Computed values

Calculations on CdCuGe₂P₄ [I-4] with PET-OMat-S (machine-learned potential) yield a cell volume (16 atoms) of 336.2 Å³.

With r2SCAN, we obtain for MgZnTi₂O₆ [R3] a unit cell volume (hexagonal axes) of 308.1 Å³ and a number of formula units Z of 3.

With r²SCAN+rVV10, we obtain for TaSbSe₄ [C2/m] a unit cell volume of 307.1 Å³, a number of formula units Z of 2 and a volume per atom of 25.59 Å³.

Calculations on GaAl3B2N6 [P3m1] with PBEsol yield a volume of the conventional unit cell of 109.7 Å³ and a number of formula units Z of 1.

Calculations on NaCl-type lithium hydride with PBEsol yield a conventional cell volume (Z = 4) of 63.01 Å³.

With MEAM (force field), we obtain for osbornite (titanium nitride) a conventional cell volume (Z = 4) of 76.87 Å³.

With SevenNet-0 (machine-learned potential), we obtain for Cu₃Mg₂CdP₄ [P-42m] a volume of the conventional unit cell of 181.3 Å³ and a number of atoms in the cell of 10.

Calculations on niobium oxyphosphate (NbO(PO₄)) [Cc] with r2SCAN yield a cell volume V (Z = 4) of 360.4 Å³.

Calculations on beta-selenium tetrachloride with r²SCAN0 yield a volume of the unit cell of 2325 Å³ and a number of formula units Z of 16.

With BEEF-vdW, we obtain for Bi2As2STe5 [R3m] a unit cell volume (hexagonal axes, 30 atoms) of 957.2 Å³.

Calculations on V₂WOs₂Si [Cmmm] with r2SCAN yield a cell volume (12 atoms) of 162.5 Å³ and a volume per atom of 13.54 Å³.

With PBEsol, we obtain for VNb₂C₂ [Immm] a unit cell volume (10 atoms) of 118.7 Å³.